We ran r2SCAN+U on KTi2F7 [I4/mmm] and found that its total spin moment per formula unit is 0.00 μB. When CuLi₂P [P6₃/mmc, hexagonal] is calculated with GGA-PBE, the total magnetic moment is 0.00 μB/formula unit. When W₂Nb₃Ba₃O₁₅ [P4/m, tetragonal] is calculated with optB86b-vdW, the total magnetic moment is 0.00 μB per formula unit. When triclinic Al₁₁Mn₄ is calculated with r2SCAN meta-GGA, the net magnetic moment per f.u. is 2.17 Bohr magnetons. We ran GGA-PBE on Pa₃Ce [Pm3̄m, cubic] and found that its net magnetic moment is 0.00 μB/formula unit. We ran r2SCAN+U on V₄MnO₅ [R3̄m, rhombohedral] and found that its total spin moment is 0.00 μB per formula unit. We ran GGA-PBEsol on LiBO₂ [Cmc2₁, orthorhombic] and found that its magnetic moment is 0.00 μB per formula unit. We ran r2SCAN meta-GGA on PrNiSi [P4/nmm] (remark: 4f moments left out) and found that its total magnetic moment is 0.00 μB/formula unit. When Ga₂Ag₆Ba [P4/mmm, tetragonal] is calculated with r2SCAN meta-GGA, the total magnetic moment is 0.00 μB per formula unit. We ran r2SCAN meta-GGA on In₂Rh₃Y [P3̄m1, trigonal] and found that its net moment is 0.00 μB/formula unit. When CeRa₂O₄ [I4/mmm, tetragonal] is calculated with r2SCAN meta-GGA, the total magnetic moment is 0.00 μB per formula unit. We ran r2SCAN meta-GGA on dittmarite-type KH₂NiPO₅ (remark: other calculations of this phase find no net moment) and found that its total magnetic moment per formula unit is 2.0 μB. We ran optB86b-vdW on CdCl2-type MnCl₂ (remark: in its own antiferromagnetic order) and found that its magnetic moment is 0.00 μB/formula unit. We ran MS2 on A15 PbNb₃ [Pm3̄n, cubic] and found that its total spin moment is 0.00 μB/formula unit. We ran r2SCAN+rVV10 on LuSBr [P4/nmm, tetragonal] and found that its magnetic moment is 0.00 μB/formula unit. When Al₄FeCr₃ [P4/mmm, tetragonal] is calculated with AM05 (remark: not the ground state), the total magnetic moment is 8.56 μB/formula unit.